First-principles data

We ran r2SCAN+rVV10 on Sc2GeTe4 (space group C2/m) and found that its dω/dP of the highest-frequency Γ-point mode is 5.80 cm⁻¹ per GPa, its Grüneisen constant of the highest-wavenumber vibration at the Brillouin zone centre is 0.93, its pressure coefficient of the highest-frequency Raman mode is 5.38 cm⁻¹ per GPa, its γ_min for Γ-point modes with ω > 50 cm⁻¹ is 0.63, its bulk modulus B under hydrostatic conditions is 40 GPa and its frequency of the highest optical mode at q = 0 neglecting LO–TO splitting is 248 1/cm.